Calculated properties

* Ti-Ir-Ru-Sn compound TiIrRuSn in I$\bar{4}$m2: r2SCAN+rVV10 cell volume (Z = 2) 123.5 Å³
* cubic perovskite strontium zirconium oxide: DFT-r2SCAN cell volume V 71.50 Å³, number of formula units Z 1, volume per atom 14.30 Å³
* palladium gold germanide (PdAuGe$_{2}$) in P2$_{1}$/m: DFT-r2SCAN volume of the unit cell 140.1 Å³, number of atoms in the cell 8
* ordered NiGe$_{0.125}$Si$_{0.875}$ in Pm: DFT-PBE unit cell volume 198.6 Å³, number of atoms in the cell 16
* ZrO2 in P42/nmc: SevenNet-0 (machine-learned potential) volume of the unit cell (6 atoms) 70.51 Å³
* ScGe$_{2}$SbSe$_{5}$ in P3m1: rVV10 conventional cell volume (Z = 1) 226.2 Å³
* V-Co-Al compound VCo$_{2}$Al in Fm$\bar{3}$m: DFT (LDA) unit cell volume 177.6 Å³, number of atoms in the cell 16
* Sr-Pt-Zn-Ga compound SrPtZnGa in R3m: DFT-r2SCAN unit-cell volume (hexagonal axes, 12 atoms) 272.2 Å³
* potassium antimonide (K$_{3}$Sb$_{2}$) in C2/c: DFT-r2SCAN unit-cell volume (Z = 4) 786.5 Å³
* wurtzite beryllium selenide: GFN1-xTB (tight binding) volume of the conventional unit cell 68.16 Å³, number of atoms in the cell 4
* Ga-Sn compound GaSn in P$\bar{6}$m2: rMS-RPBEl unit cell volume 45.94 Å³, number of formula units Z 1
* CaCu$_{2}$SiO$_{4}$ in I$\bar{4}$2m: DFT-PBEsol unit cell volume 185.6 Å³, number of atoms in the cell 16, volume per atom 11.60 Å³
* manganese iron germanide (MnFe$_{2}$Ge) in Fm$\bar{3}$m: DFT-PBE (remark: not the ground state) volume of the unit cell 184.2 Å³, number of formula units Z 4
* ordered Cs$_{0.5}$K$_{0.5}$TlPb in P4mm: DFT-r2SCAN unit cell volume (6 atoms) 240.2 Å³
* elemental cerium in Im$\bar{3}$m: DFT-PBEsol unit cell volume (2 atoms) 49.03 Å³, volume per atom 24.51 Å³
* Mg4In3 in P63/m: DFT-r2SCAN unit cell volume (Z = 2) 322.0 Å³
* SnGe$_{2}$Te$_{3}$ in P3m1: DFT-PBE unit cell volume (6 atoms) 178.5 Å³
* ordered Sn$_{0.25}$Si$_{0.75}$ in P$\bar{4}$m2: PBEsol+SOC cell volume V 93.38 Å³, number of atoms in the cell 4
* Cu$_{2}$MnAl Heusler alloy in Fm$\bar{3}$m: PET-OMat (a learned potential that was trained on PBE), at its own relaxed structure and not DFT's unit cell volume 207.8 Å³, number of atoms in the cell 16, volume per atom 12.99 Å³
* lutetium nickel oxide (LuNi$_{2}$O$_{4}$) in Fd$\bar{3}$m: DFT-r2SCAN conventional cell volume 626.6 Å³, number of formula units Z 8
* Mn-Fe compound MnFe$_{3}$ in Cmmm: DFT-PBEsol (remark: doubtful) volume of the conventional unit cell 79.74 Å³, number of formula units Z 2
* gadolinium platinum antimonide (Gd$_{2}$PtSb$_{2}$) in P6$_{3}$mc: DFT-r2SCAN unit cell volume 260.3 Å³, number of formula units Z 2
* nickel molybdenum telluride (Ni$_{2}$MoTe$_{6}$) in C2/m: rVV10 (remark: not the ground state) volume of the conventional unit cell 459.0 Å³, number of atoms in the cell 18
* HgTe in F-43m: r2SCANh conventional cell volume 281.4 Å³, number of atoms in the cell 8
* Ga$_{4}$NP$_{2}$As in I$\bar{4}$2m: MS-B86bl volume of the conventional unit cell 295.4 Å³, number of atoms in the cell 16, volume per atom 18.46 Å³
* magnesium mercury selenide (MgHg$_{3}$Se$_{4}$) in Pm: DFT-PBEsol cell volume 226.4 Å³, number of formula units Z 1
* Sr-Sc-Bi compound Sr$_{3}$Sc$_{2}$Bi$_{4}$ in C2/m: r2SCAN+rVV10 unit-cell volume 623.7 Å³, number of formula units Z 2
* Zr-Fe-Co compound Zr$_{2}$FeCo$_{3}$ in R$\bar{3}$m: DFT-r2SCAN cell volume V (hexagonal axes) 256.9 Å³, number of atoms in the cell 18, volume per atom 14.27 Å³
* AuS2Cl in C2221: rVV10 volume of the conventional unit cell (Z = 4) 401.3 Å³
* Mg-Zr-Mo compound MgZr$_{2}$Mo in P4/mmm: r2SCAN+SOC volume of the unit cell 82.56 Å³, number of formula units Z 1, volume per atom 20.64 Å³
* strontium titanium oxide in Amm2: DFT-PBEsol unit cell volume 118.4 Å³, number of atoms in the cell 10
* Ta2Te2S in P21/m: DFT-r2SCAN cell volume 228.2 Å³, number of formula units Z 2